First-principles data

Task: estimate the DFT (r2SCAN) result for cubic LaNi₄Sn₁₂ [Im-3].
Answer: distance to the convex hull 38 meV atom⁻¹, atomization energy per atom 3.84 eV per atom, D(E_F) 0.40 per eV per atom, bare Sommerfeld coefficient 15.8 mJ/(mol K²), density 7.71 g cm⁻³ and formation energy with SOC -0.208 eV per atom

Task: estimate the DFT (r2SCAN) result for tetragonal CsRbPaO₄ [I4mm].
Answer: distance to the convex hull 68 meV atom⁻¹, atomization energy per atom 5.39 eV per atom, D(E_F) 0.23 per eV per atom, bare Sommerfeld coefficient 3.85 mJ/(mol K²), density 5.91 g cm⁻³ and formation energy with SOC -2.700 eV per atom